DFT results

According to DFT-r2SCAN, Sr2Zn3Ga5 (P-4m2) has a formation energy of -0.41 eV per atom.